Computed values

CuMg4O5 [I4/mmm] by r²SCAN → bulk modulus divided by modulus of rigidity 1.50, speed of sound (longitudinal) 8.71 km s⁻¹, shear wave velocity 5.18 km s⁻¹, Debye velocity 5.73 km s⁻¹, Debye temperature 811 K, minimum lattice thermal conductivity 2.4 W/(m K)
NaErS2 [R-3m] by r²SCAN → bulk modulus divided by modulus of rigidity 1.46, speed of sound (longitudinal) 4.54 km s⁻¹, shear wave velocity 2.72 km s⁻¹, Debye velocity 3.01 km s⁻¹, Debye temperature 319 K, minimum lattice thermal conductivity 0.70 W/(m K)
NOP [Cc] by r²SCAN → bulk modulus divided by modulus of rigidity 1.01, speed of sound (longitudinal) 7.09 km s⁻¹, shear wave velocity 4.64 km s⁻¹, Debye velocity 5.08 km s⁻¹, Debye temperature 651 K, minimum lattice thermal conductivity 1.7 W/(m K)
La$_{2}$NiRh$_{4}$Sb$_{3}$ [P-4m2] by r²SCAN (remark: metallic, and in good metals electrons carry most of the heat) → bulk modulus divided by modulus of rigidity 3.51, speed of sound (longitudinal) 4.41 km s⁻¹, shear wave velocity 2.01 km s⁻¹, Debye velocity 2.26 km s⁻¹, Debye temperature 246 K, minimum lattice thermal conductivity 0.62 W/(m K)
BeMgSe$_{2}$ [Cm] by r²SCAN → bulk modulus divided by modulus of rigidity 2.11, speed of sound (longitudinal) 5.22 km s⁻¹, shear wave velocity 2.81 km s⁻¹, Debye velocity 3.14 km s⁻¹, Debye temperature 336 K, minimum lattice thermal conductivity 0.78 W/(m K)
La5PtZn4 [P4/mmm] by r²SCAN (remark: metallic, and in good metals electrons carry most of the heat) → bulk modulus divided by modulus of rigidity 2.45, speed of sound (longitudinal) 3.40 km s⁻¹, shear wave velocity 1.75 km s⁻¹, Debye velocity 1.96 km s⁻¹, Debye temperature 197 K, minimum lattice thermal conductivity 0.44 W/(m K)
CsMn$_{4}$O$_{8}$ [C2/m] by r²SCAN+U → bulk modulus divided by modulus of rigidity 1.98, speed of sound (longitudinal) 4.87 km s⁻¹, shear wave velocity 2.68 km s⁻¹, Debye velocity 2.99 km s⁻¹, Debye temperature 351 K, minimum lattice thermal conductivity 0.89 W/(m K)
Hf$_{2}$MnSi$_{2}$ [C2/m] by r²SCAN (remark: metallic, and in good metals electrons carry most of the heat) → bulk modulus divided by modulus of rigidity 1.47, speed of sound (longitudinal) 5.28 km s⁻¹, shear wave velocity 3.15 km s⁻¹, Debye velocity 3.49 km s⁻¹, Debye temperature 411 K, minimum lattice thermal conductivity 1.0 W/(m K)
MnPd9Pt2 [P4/mmm] by r²SCAN (remark: metallic, and in good metals electrons carry most of the heat) → bulk modulus divided by modulus of rigidity 3.00, speed of sound (longitudinal) 4.59 km s⁻¹, shear wave velocity 2.20 km s⁻¹, Debye velocity 2.48 km s⁻¹, Debye temperature 299 K, minimum lattice thermal conductivity 0.82 W/(m K)
MgO$_{2}$V [Fd-3m] by r²SCAN+U → bulk modulus divided by modulus of rigidity 1.49, speed of sound (longitudinal) 8.51 km s⁻¹, shear wave velocity 5.07 km s⁻¹, Debye velocity 5.61 km s⁻¹, Debye temperature 784 K, minimum lattice thermal conductivity 2.3 W/(m K)
NaGeTaO5 [C2/c] by r²SCAN → bulk modulus divided by modulus of rigidity 1.72, speed of sound (longitudinal) 5.29 km s⁻¹, shear wave velocity 3.03 km s⁻¹, Debye velocity 3.36 km s⁻¹, Debye temperature 428 K, minimum lattice thermal conductivity 1.2 W/(m K)
AuCaMg$_{4}$ [Pmma] by r²SCAN (remark: metallic, and in good metals electrons carry most of the heat) → bulk modulus divided by modulus of rigidity 1.84, speed of sound (longitudinal) 4.37 km s⁻¹, shear wave velocity 2.46 km s⁻¹, Debye velocity 2.73 km s⁻¹, Debye temperature 282 K, minimum lattice thermal conductivity 0.62 W/(m K)